First-principles data

With r2SCAN, we obtain for Y$_{2}$Ni$_{3}$CuGe$_{4}$ (P$\bar{4}$m2, #115) an E_above_hull of 0.0 meV per atom, an E$_{coh}$ of 4.84 eV atom⁻¹, a DOS(E$_{F}$) of 0.38 per eV per atom, a Sommerfeld parameter γ from the bare DOS at E$_{F}$ of 9.0 mJ/(mol K²) and a D$_{calc}$ of 7.37 g/cm3.

Calculations on La$_{3}$Au$_{4}$Ge$_{2}$ (C2/m, #12) with r2SCAN yield an E_above_hull of 7 meV per atom, an E$_{coh}$ of 4.63 eV atom⁻¹, a DOS(E$_{F}$) of 0.24 per eV per atom, a Sommerfeld parameter γ from the bare DOS at E$_{F}$ of 5.04 mJ/(mol K²), a D$_{calc}$ of 10.34 g/cm3 and a formation enthalpy with spin-orbit coupling of -0.958 eV atom⁻¹.

Calculations on Pd$_{12}$Pt$_{6}$Sn (R$\bar{3}$, #148) with r2SCAN yield an E_above_hull of 6 meV per atom, an E$_{coh}$ of 4.69 eV atom⁻¹, a DOS(E$_{F}$) of 1.40 per eV per atom, a Sommerfeld parameter γ from the bare DOS at E$_{F}$ of 62.7 mJ/(mol K²), a D$_{calc}$ of 14.74 g/cm3 and a formation enthalpy with spin-orbit coupling of -0.139 eV atom⁻¹.

With r2SCAN, we obtain for Mg$_{4}$Ga$_{5}$Al$_{2}$ (P2/m, #10) an E_above_hull of 78 meV per atom, an E$_{coh}$ of 2.62 eV atom⁻¹, a DOS(E$_{F}$) of 0.38 per eV per atom, a Sommerfeld parameter γ from the bare DOS at E$_{F}$ of 9.9 mJ/(mol K²) and a D$_{calc}$ of 4.13 g/cm3.

Calculations on Cu$_{2}$Ag$_{2}$Au$_{7}$ (Imm2, #44) with r2SCAN yield an E_above_hull of 84 meV per atom, an E$_{coh}$ of 3.38 eV atom⁻¹, a DOS(E$_{F}$) of 0.26 per eV per atom, a Sommerfeld parameter γ from the bare DOS at E$_{F}$ of 6.8 mJ/(mol K²), a D$_{calc}$ of 15.33 g/cm3 and a formation enthalpy with spin-orbit coupling of 0.026 eV atom⁻¹.

Calculations on Sc$_{3}$Ag$_{2}$Ga$_{3}$ (Cmcm, #63) with r2SCAN yield an E_above_hull of 39 meV per atom, an E$_{coh}$ of 3.78 eV atom⁻¹, a DOS(E$_{F}$) of 0.58 per eV per atom, a Sommerfeld parameter γ from the bare DOS at E$_{F}$ of 10.88 mJ/(mol K²) and a D$_{calc}$ of 6.13 g/cm3.

With r2SCAN, we obtain for FePt3Ga (C2/c) an E_above_hull of 38 meV per atom, an E$_{coh}$ of 5.35 eV atom⁻¹, a DOS(E$_{F}$) of 0.41 per eV per atom, a Sommerfeld parameter γ from the bare DOS at E$_{F}$ of 4.85 mJ/(mol K²), a D$_{calc}$ of 16.17 g/cm3 and a formation enthalpy with spin-orbit coupling of -0.415 eV atom⁻¹.

Calculations on Pd$_{9}$Cu$_{2}$Te (P4/mmm, #123) with r2SCAN yield an E_above_hull of 50 meV per atom, an E$_{coh}$ of 4.01 eV atom⁻¹, a DOS(E$_{F}$) of 1.00 per eV per atom, a Sommerfeld parameter γ from the bare DOS at E$_{F}$ of 28.2 mJ/(mol K²), a D$_{calc}$ of 11.2 g/cm3 and a formation enthalpy with spin-orbit coupling of -0.091 eV atom⁻¹.

With r²SCAN+rVV10, we obtain for Y5Pd2Te2 (Cmce) an E_above_hull of 21 meV per atom, an E$_{coh}$ of 5.06 eV atom⁻¹, a DOS(E$_{F}$) of 0.84 per eV per atom, a Sommerfeld parameter γ from the bare DOS at E$_{F}$ of 17.73 mJ/(mol K²), a D$_{calc}$ of 6.44 g/cm3 and a formation enthalpy with spin-orbit coupling of -1.094 eV atom⁻¹.

With r2SCAN, we obtain for BaCu$_{3}$Ga$_{2}$ (Cmcm, #63) an E_above_hull of 42 meV per atom, an E$_{coh}$ of 3.48 eV atom⁻¹, a DOS(E$_{F}$) of 0.44 per eV per atom, a Sommerfeld parameter γ from the bare DOS at E$_{F}$ of 6.24 mJ/(mol K²) and a D$_{calc}$ of 7.03 g/cm3.

With r2SCAN, we obtain for Nb$_{2}$RhCu (P4/mmm, #123) an E_above_hull of 66 meV per atom, an E$_{coh}$ of 5.76 eV atom⁻¹, a DOS(E$_{F}$) of 0.71 per eV per atom, a Sommerfeld parameter γ from the bare DOS at E$_{F}$ of 6.72 mJ/(mol K²) and a D$_{calc}$ of 9.65 g/cm3.

With r2SCAN, we obtain for MgMn$_{2}$FeC (P4/mmm, #123) an E_above_hull of 53 meV per atom, an E$_{coh}$ of 4.08 eV atom⁻¹, a DOS(E$_{F}$) of 0.49 per eV per atom, a Sommerfeld parameter γ from the bare DOS at E$_{F}$ of 5.75 mJ/(mol K²) and a D$_{calc}$ of 5.30 g/cm3.

With r2SCAN, we obtain for LaTc$_{2}$C$_{2}$ (Fddd, #70) an E_above_hull of 21 meV per atom, an E$_{coh}$ of 6.56 eV atom⁻¹, a DOS(E$_{F}$) of 0.41 per eV per atom, a Sommerfeld parameter γ from the bare DOS at E$_{F}$ of 4.85 mJ/(mol K²) and a D$_{calc}$ of 8.25 g/cm3.

With r2SCAN, we obtain for TiPd4Zn2Sn (P4/mmm) an E_above_hull of 101 meV per atom, an E$_{coh}$ of 3.92 eV atom⁻¹, a DOS(E$_{F}$) of 0.61 per eV per atom, a Sommerfeld parameter γ from the bare DOS at E$_{F}$ of 11.60 mJ/(mol K²), a D$_{calc}$ of 9.78 g/cm3 and a formation enthalpy with spin-orbit coupling of -0.509 eV atom⁻¹.

With r2SCAN, we obtain for Mg3PdSn (Pmma) an E_above_hull of 95 meV per atom, an E$_{coh}$ of 2.85 eV atom⁻¹, a DOS(E$_{F}$) of 0.28 per eV per atom, a Sommerfeld parameter γ from the bare DOS at E$_{F}$ of 3.35 mJ/(mol K²), a D$_{calc}$ of 4.80 g/cm3 and a formation enthalpy with spin-orbit coupling of -0.347 eV atom⁻¹.

With r2SCAN, we obtain for Y$_{2}$Ni$_{3}$Al$_{5}$ (Cmc2$_{1}$, #36) an E_above_hull of 101 meV per atom, an E$_{coh}$ of 4.60 eV atom⁻¹, a DOS(E$_{F}$) of 0.45 per eV per atom, a Sommerfeld parameter γ from the bare DOS at E$_{F}$ of 10.6 mJ/(mol K²) and a D$_{calc}$ of 4.93 g/cm3.